DFT results

Au14InAl [Amm2, orthorhombic] / r2SCAN meta-GGA / orbital-resolved DOS at E_F for Au 5d (eV⁻¹ per Au atom) 0.090 / orbital-resolved DOS at E_F for In 5s (eV⁻¹ per In atom) 0.11 / orbital-resolved DOS at E_F for In 5p (eV⁻¹ per In atom) 0.40 / orbital-resolved DOS at E_F for Al 3p (eV⁻¹ per Al atom) 0.40
Ni5InAl4 [P4/mmm, tetragonal] / r2SCAN meta-GGA / orbital-resolved DOS at E_F for Ni 3d (eV⁻¹ per Ni atom) 0.50 / orbital-resolved DOS at E_F for In 5s (eV⁻¹ per In atom) 0.053 / orbital-resolved DOS at E_F for In 5p (eV⁻¹ per In atom) 0.25 / orbital-resolved DOS at E_F for Al 3p (eV⁻¹ per Al atom) 0.25
La3CuSn2 [Pnma, orthorhombic] / r2SCAN meta-GGA / orbital-resolved DOS at E_F for La 5d (eV⁻¹ per La atom) 0.63 / orbital-resolved DOS at E_F for La 4f (eV⁻¹ per La atom) 0.051 / orbital-resolved DOS at E_F for Cu 3d (eV⁻¹ per Cu atom) 0.057 / orbital-resolved DOS at E_F for Sn 5s (eV⁻¹ per Sn atom) 0.006 / orbital-resolved DOS at E_F for Sn 5p (eV⁻¹ per Sn atom) 0.12
LaAu4Sn12 [Im-3] / r2SCAN meta-GGA / orbital-resolved DOS at E_F for La 5d (eV⁻¹ per La atom) 0.27 / orbital-resolved DOS at E_F for La 4f (eV⁻¹ per La atom) 0.20 / orbital-resolved DOS at E_F for Au 5d (eV⁻¹ per Au atom) 0.026 / orbital-resolved DOS at E_F for Sn 5s (eV⁻¹ per Sn atom) 0.029 / orbital-resolved DOS at E_F for Sn 5p (eV⁻¹ per Sn atom) 0.33
Ti12Zn3Sn [Pmmm, orthorhombic] / r2SCAN meta-GGA / orbital-resolved DOS at E_F for Ti 3d (eV⁻¹ per Ti atom) 0.69 / orbital-resolved DOS at E_F for Zn 3d (eV⁻¹ per Zn atom) 0.016 / orbital-resolved DOS at E_F for Sn 5s (eV⁻¹ per Sn atom) 0.017 / orbital-resolved DOS at E_F for Sn 5p (eV⁻¹ per Sn atom) 0.15
Ca2Pd4GeSi3 [P-4m2, tetragonal] / r2SCAN meta-GGA / orbital-resolved DOS at E_F for Ca 3d (eV⁻¹ per Ca atom) 0.36 / orbital-resolved DOS at E_F for Pd 4d (eV⁻¹ per Pd atom) 0.27 / orbital-resolved DOS at E_F for Ge 4s (eV⁻¹ per Ge atom) 0.075 / orbital-resolved DOS at E_F for Ge 4p (eV⁻¹ per Ge atom) 0.37 / orbital-resolved DOS at E_F for Si 3p (eV⁻¹ per Si atom) 0.52
Ca2NiRhSn2 [Pmc2_1, orthorhombic] / r2SCAN meta-GGA / orbital-resolved DOS at E_F for Ca 3d (eV⁻¹ per Ca atom) 0.30 / orbital-resolved DOS at E_F for Ni 3d (eV⁻¹ per Ni atom) 0.49 / orbital-resolved DOS at E_F for Rh 4d (eV⁻¹ per Rh atom) 0.50 / orbital-resolved DOS at E_F for Sn 5s (eV⁻¹ per Sn atom) 0.030 / orbital-resolved DOS at E_F for Sn 5p (eV⁻¹ per Sn atom) 0.51
Y8Sn5P [I-4, tetragonal] / r2SCAN meta-GGA / orbital-resolved DOS at E_F for Y 4d (eV⁻¹ per Y atom) 0.96 / orbital-resolved DOS at E_F for Sn 5s (eV⁻¹ per Sn atom) 0.006 / orbital-resolved DOS at E_F for Sn 5p (eV⁻¹ per Sn atom) 0.077 / orbital-resolved DOS at E_F for P 3p (eV⁻¹ per P atom) 0.046